DFT results

[r²SCAN+SOC] Li3Mg2RuO6 in C2/m: magnetocrystalline anisotropy K = 0.65 MJ/m³, anisotropy energy E_ani = 0.44 meV per magnetic atom
[r²SCAN] TaNbCrFe in F4̄3m: number of 5d electrons per tantalum atom in filled states = 4.0, band center ε_5d − EF of occupied Ta states = -2.54 eV, number of 4d electrons per niobium atom in filled states = 4.3, band center ε_4d − EF of occupied Nb states = -2.61 eV, number of 3d electrons per chromium atom in filled states = 5.3, band center ε_3d − EF of occupied Cr states = -1.57 eV
[r²SCAN+rVV10] film of Nb₅N₆(101̄0) (P6₃/mcm) on MgSiN₂(010) (Pna2₁): shortest distance across the interface = 2.08 Å, potential step due to the interface dipole = 0.05 eV
[r²SCAN] BaPt₃Ga₂ in P6/mmm: stiffness coefficient c11 = 197 GPa, stiffness coefficient c12 = 76.6 GPa, stiffness coefficient c13 = 99.7 GPa, stiffness coefficient c33 = 237 GPa, stiffness coefficient c44 = 53.2 GPa
[r²SCAN] ScVCo₂Sb₂ in Pmn2₁: rms atomic displacement of scandium per Cartesian direction at 0 K = 0.042 Å, rms atomic displacement of vanadium per Cartesian direction at 0 K = 0.040 Å, rms atomic displacement of cobalt per Cartesian direction at 0 K = 0.038 Å, rms atomic displacement of antimony per Cartesian direction at 0 K = 0.032 Å
[GGA-PBEsol] La₄AgIn in P4/mmm: average volume per atom = 29.3 A^3/atom
[SevenNet-0 (machine-learned potential)] RuCo2NiAl4 in P4/mmm, +1.2% biaxial strain in the (100) plane: average volume per atom = 12.4 A^3/atom
[r²SCAN] MgCrO₄ in C2/m, at 300 K: upper cut-off frequency enclosing 50% of the integrated spectral thermal conductivity κ(ω) for 100 nm grains = 123 1/cm, upper cut-off frequency enclosing 90% of the integrated spectral thermal conductivity κ(ω) for 100 nm grains = 339 1/cm
[HSE] BeZnTe₂ in R3m, +1.2% biaxial strain in the (0001) plane: calculated band-gap energy = 2.75 eV
[r²SCAN+rVV10] ScAgPo₂ in P3̄m1: root mean square atomic displacement (Sc, ∥ c, 298 K) = 0.115 Å, rms displacement of Sc perpendicular to c at 298 K = 0.118 Å, root mean square atomic displacement (Ag, ∥ c, 298 K) = 0.172 Å, rms displacement of Ag perpendicular to c at 298 K = 0.159 Å, root mean square atomic displacement (Po, ∥ c, 298 K) = 0.108 Å, rms displacement of Po perpendicular to c at 298 K = 0.108 Å
[revTPSS] LaCN₂Cl in P2₁/m, -3.6% biaxial strain in the (001) plane: calculated minimum direct band gap = 3.728 eV
[r²SCAN+U+rVV10 and HSE06] CrSiF₆·4H₂O in P2₁/c: strongest IR peak position = 3507 1/cm, infrared intensity IIR of the strongest IR-active phonon = 2191 km/mol, infrared intensity sum = 13229 km/mol, maximum polar LO phonon wavenumber = 3636 1/cm